Within DFT-r2SCAN, AgPuO4 (Cmmm) is found to have a formation energy per atom of -1.80 eV per atom.
CdSr2H6 (P-3m1, #164) was studied in DFT-HSE06 (remark: doubtful: it includes the strain energy of another functional's geometry), where its formation energy per atom equals -0.31 eV per atom.
Within DFT (LDA), an ultrathin sheet of NbZr3S8 (R-3m, #166) (number of layers: 1) (remark: doubtful: it includes the strain energy of another functional's geometry) is found to have a formation energy per atom of -1.46 eV per atom.
CH3N3O2S (P-1, #2) was studied in r2SCAN+D3(BJ)-ATM, where its formation energy per atom equals -0.22 eV per atom.